DFT results

Sn<sub>2</sub>InMgSr (space group I-4m2, no. 119) by r2SCAN => CIELAB lightness L* 79, CIE a* -1, color parameter b* -4, CIELAB chroma C* 4
SnPd<sub>4</sub>Mg<sub>5</sub> (space group P4/mmm, no. 123) by r2SCAN => CIELAB lightness L* 89, CIE a* 1, color parameter b* 6, CIELAB chroma C* 6
RuZn (space group P4/nmm) by r2SCAN => CIELAB lightness L* 84, CIE a* 1, color parameter b* -2, CIELAB chroma C* 2
La4ZnSe2S (space group P2/m) by r²SCAN+rVV10 => CIELAB lightness L* 63, CIE a* 13, color parameter b* 23, CIELAB chroma C* 26
Ga<sub>2</sub>In<sub>5</sub>Mg (space group I4/mmm, no. 139) by r2SCAN => CIELAB lightness L* 96, CIE a* -1, color parameter b* -1, CIELAB chroma C* 1
Zn<sub>4</sub>Cu<sub>4</sub>Zr<sub>3</sub> (space group C2/m, no. 12) by r2SCAN => CIELAB lightness L* 77, CIE a* 0.00, color parameter b* 4, CIELAB chroma C* 4
GaAuCuMn (space group F-43m, no. 216) by r2SCAN => CIELAB lightness L* 74, CIE a* 8, color parameter b* 3, CIELAB chroma C* 9
PtRhHf<sub>2</sub> (space group Cmcm, no. 63) by r2SCAN => CIELAB lightness L* 74, CIE a* 3, color parameter b* 4, CIELAB chroma C* 5
Pd<sub>2</sub>Zr (space group I4/mmm, no. 139) by r2SCAN => CIELAB lightness L* 69, CIE a* 1, color parameter b* -5, CIELAB chroma C* 5
In<sub>11</sub>PtLa<sub>3</sub> (space group P4/mmm, no. 123) by r2SCAN => CIELAB lightness L* 87, CIE a* -2, color parameter b* 6, CIELAB chroma C* 6
SnMoNb<sub>14</sub> (space group P4/mmm, no. 123) by r2SCAN => CIELAB lightness L* 80, CIE a* 4, color parameter b* 2, CIELAB chroma C* 5
Zr6InSn (space group P-6m2) by r2SCAN => CIELAB lightness L* 79, CIE a* -1, color parameter b* 2, CIELAB chroma C* 2
TbAsS (space group Pnma, no. 62) by r2SCAN => CIELAB lightness L* 73, CIE a* 1, color parameter b* 10, CIELAB chroma C* 10
VMoB3 (space group Cmcm) by r2SCAN => CIELAB lightness L* 81, CIE a* 0.00, color parameter b* 0.00, CIELAB chroma C* 0.00
InV<sub>6</sub>Ge (space group Pm-3, no. 200) by r2SCAN => CIELAB lightness L* 80, CIE a* -2, color parameter b* 1, CIELAB chroma C* 2
PtTi2Se6 (space group C2/m) by r²SCAN+rVV10 => CIELAB lightness L* 67, CIE a* 1, color parameter b* -1, CIELAB chroma C* 2
Zn<sub>2</sub>NbHf<sub>2</sub> (space group C2/m, no. 12) by r2SCAN => CIELAB lightness L* 78, CIE a* 1, color parameter b* 3, CIELAB chroma C* 3
Ag4SF4 (space group C2/m) by r2SCAN => CIELAB lightness L* 52, CIE a* 5, color parameter b* 7, CIELAB chroma C* 8
Cu<sub>4</sub>Sb (space group I4/m, no. 87) by r2SCAN => CIELAB lightness L* 85, CIE a* -1, color parameter b* 5, CIELAB chroma C* 6
YRh2GeSi (space group I4mm) by r2SCAN => CIELAB lightness L* 77, CIE a* -2, color parameter b* 12, CIELAB chroma C* 12
ZnPdZr (space group Immm, no. 71) by r2SCAN => CIELAB lightness L* 81, CIE a* 1, color parameter b* 2, CIELAB chroma C* 2
Zn<sub>4</sub>Au<sub>8</sub>Sc (space group I4/mmm, no. 139) by r2SCAN => CIELAB lightness L* 86, CIE a* 1, color parameter b* 4, CIELAB chroma C* 4
La2Cu4GaSn3 (space group P-4m2) by r2SCAN => CIELAB lightness L* 76, CIE a* -1, color parameter b* 3, CIELAB chroma C* 3
Tc₆PdPt (space group P6̄m2) by r2SCAN => CIELAB lightness L* 85, CIE a* 0.00, color parameter b* -3, CIELAB chroma C* 3
BiSn<sub>4</sub>In (space group C2/m, no. 12) by r2SCAN => CIELAB lightness L* 92, CIE a* -1, color parameter b* 0.00, CIELAB chroma C* 1
ZrMg<sub>3</sub> (space group Pm-3m, no. 221) by r2SCAN => CIELAB lightness L* 72, CIE a* 4, color parameter b* -1, CIELAB chroma C* 4
ScRuRhIn (space group Pmmm) by r2SCAN => CIELAB lightness L* 74, CIE a* 1, color parameter b* 2, CIELAB chroma C* 3
CuAu3Zn8 (space group Fmmm) by r2SCAN => CIELAB lightness L* 91, CIE a* -2, color parameter b* 10, CIELAB chroma C* 10
Mg<sub>7</sub>Sc<sub>6</sub> (space group R-3m, no. 166) by r2SCAN => CIELAB lightness L* 77, CIE a* 1, color parameter b* 8, CIELAB chroma C* 8
TmNi₁₀Si₂ (space group P4/nmm) by r2SCAN => CIELAB lightness L* 82, CIE a* 0.00, color parameter b* 1, CIELAB chroma C* 1
Al<sub>14</sub>Ti (space group P4<sub>2</sub>/mnm, no. 136) by r2SCAN => CIELAB lightness L* 91, CIE a* 1, color parameter b* -1, CIELAB chroma C* 1
Bi<sub>2</sub>RhCa (space group Cmcm, no. 63) by r²SCAN+rVV10 => CIELAB lightness L* 74, CIE a* 0.00, color parameter b* 3, CIELAB chroma C* 3